DFT results

HSE06 gives a vacant Sr site (Va$_{\mathrm{Sr}}$) in beta-strontium imide a (2+/+) defect level above the top of the valence band of 0.77 eV and a (2+/+) defect level below the bottom of the conduction band of 2.40 eV. HSE06 predicts that O-site Cl (Cl$_{\mathrm{O}}$) in ordered Cd$_{0.5}$Zn$_{0.5}$O in Pna2$_1$ (4a site at (0.1, 0.14, 0.41)) has a (+/0) defect level above the top of the valence band of 1.58 eV and a (+/0) defect level below the bottom of the conduction band of 0.02 eV. r2SCAN with HSE06 band edges gives a vacant Ag site (Va$_{\mathrm{Ag}}$) in chalcopyrite silver aluminum disulfide (remark: further charges may be stable) a (0/−) defect level above the top of the valence band of 0.47 eV and a (0/−) defect level below the bottom of the conduction band of 2.69 eV. r2SCAN with HSE06 band edges predicts that the H interstitial (H$_{\mathrm{i}}$) in MoN$_3$Sr in P1 has a (+/0) defect level above the top of the valence band of 1.38 eV and a (+/0) defect level below the bottom of the conduction band of 0.05 eV. r2SCAN with HSE06 band edges predicts that a vacant N site (Va$_{\mathrm{N}}$) in Al$_{11}$NO$_{15}$ in P1 (remark: further charges may be stable) has a (0/−) defect level above the top of the valence band of 5.88 eV and a (0/−) defect level below the bottom of the conduction band of 0.08 eV. r2SCAN with HSE06 band edges predicts that Cl on O's site in Lu2O2(O2) in C2/m (site 4i at 0.4 0 0.55) has a (+/0) defect level above the top of the valence band of 2.30 eV, a (+/0) defect level below the bottom of the conduction band of 3.63 eV, a (0/−) defect level above the top of the valence band of 2.92 eV and a (0/−) defect level below the bottom of the conduction band of 3.01 eV. r2SCAN with HSE06 band edges gives a vacant Ga site (Va$_{\mathrm{Ga}}$) in ordered Ga$_{1.75}$Al$_{0.25}$O$_3$ in P$\bar{1}$ (crystallographic site 2i, (x, y, z) = (0.09, 0.09, 0.7)) a (2−/3−) defect level above the top of the valence band of 2.31 eV and a (2−/3−) defect level below the bottom of the conduction band of 2.07 eV. r2SCAN with HSE06 band edges predicts that Se on Si's site in La4Si2O7Se3 in I41/amd has a (0/2−) defect level above the top of the valence band of 1.16 eV, a (0/2−) defect level below the bottom of the conduction band of 2.17 eV, a (2−/4−) defect level above the top of the valence band of 1.94 eV and a (2−/4−) defect level below the bottom of the conduction band of 1.40 eV. r2SCAN with HSE06 band edges gives Al-site Mn (Mn$_{\mathrm{Al}}$) in aluminium oxide in Pbcn (remark: further charges may be stable) a (+/0) defect level above the top of the valence band of 2.99 eV, a (+/0) defect level below the bottom of the conduction band of 4.50 eV, a (0/−) defect level above the top of the valence band of 4.13 eV and a (0/−) defect level below the bottom of the conduction band of 3.36 eV. r2SCAN+rVV10 with HSE06 band edges predicts that Te on Se's site in Ga2TeSe2 in I41md has a (0/2−) defect level above the top of the valence band of 2.30 eV and a (0/2−) defect level below the bottom of the conduction band of 0.23 eV. PBE0 predicts that Sn on Si's site in beta-Si3N4 in P63/m has a (0/2−) defect level above the top of the valence band of 4.66 eV. r2SCAN with HSE06 band edges gives Si on B's site in Ag3BO3 in R-3c a (+/−) defect level above the top of the valence band of 1.63 eV and a (+/−) defect level below the bottom of the conduction band of 0.58 eV.